DFT results

According to PBEsol+DMFT, the (11-20) surface of VMo2CrN4 (space group P-6m2) (4.1 Å film) has a Sommerfeld coefficient of 22.192 mJ/(mol K²).
At the PBEsol+DMFT level, tetragonal Y5NiSe4 (space group #87) shows a Sommerfeld coefficient of 17.33 mJ/(mol K²).